{"formula": "Cu3In2", "sg": "P-3m1, No. 164", "xc": "PBEsol", "cell volume per atom [Å³/atom]": 16}